DFT results

Formula	Symmetry	Method	Remark	Result
Ag3Au8Cu	C222	RPBE	-	unit cell volume 467.4 Å³; number of formula units Z 2
AuBi4NiSn2	C2/m	r2SCAN+rVV10	-	unit cell volume 4422 Å³; number of atoms in the cell 160
Hg2Mg2Se3Te	Fmm2	MS0	-	unit cell volume 934.6 Å³; number of atoms in the cell 32; volume per atom 29.21 Å³
Al2TaC2	Immm	PET-OMAD-S (machine-learned potential)	-	unit cell volume 119.5 Å³; number of atoms in the cell 10; volume per atom 11.95 Å³
HfN3W2	P2/m	PBE	doubtful: it relaxed to a cell whose proportions differ from the given one's by over 8%	unit cell volume 128.8 Å³; number of formula units Z 2
CuSe	F-43m	PBE	-	unit cell volume (8 atoms) 168.1 Å³
Be2GaMnNi4	P4/mmm	r²SCAN	-	unit cell volume (16 atoms) 164.6 Å³
Na2O6TcW	P2/c	r2SCAN+U	-	unit cell volume (Z = 2) 226.4 Å³